Computed values

r2SCAN+rVV10 with HSE06 band edges run on R-3m YOF (0001) deposited on Fm-3m PbSe (111) finished: VBO (YOF relative to PbSe) = -3.59 eV, CBO (YOF relative to PbSe) = 2.76 eV
r2SCAN+rVV10 with HSE06 band edges run on Pnma MoO3(100) on Cmc21 Bi2SiO5(100) finished: VBO (MoO3 relative to Bi2SiO5) = -1.75 eV